Computed values

According to r²SCAN, hexagonal CaAuP in P63/mmc has a unit-cell volume (Z = 2) of 124.5 Å³.
According to r²SCAN, orthorhombic TaCrFe2Ir12 in Pmm2 (remark: not the ground state) has a unit-cell volume (Z = 1) of 226.4 Å³.
According to PET-OMAD-S+D3(BJ) (machine-learned potential), cubic CsPbBr3 has a unit-cell volume of 194.4 Å³ and a number of formula units Z of 1.
At the r2SCAN+rVV10 level, orthorhombic MgCdZnTe3 in Imm2 shows a unit-cell volume (12 atoms) of 383.5 Å³ and a volume per atom of 31.96 Å³.
At the PBEsol level, CsCl-type TmCd in Pm-3m shows a unit-cell volume (2 atoms) of 50.62 Å³.
At the HSE06 level, Ni3Sn in I4/mmm shows a unit-cell volume of 100.2 Å³ and a number of formula units Z of 2.
According to AM05, rhombohedral Ga2InN3 in R3 has a unit-cell volume (hexagonal axes) of 463.7 Å³, a number of atoms in the cell of 36 and a volume per atom of 12.88 Å³.
According to PET-OMat-S (machine-learned potential), tetragonal Sr2MnReSi2 in P-4m2 has a unit-cell volume of 144.4 Å³ and a number of atoms in the cell of 6.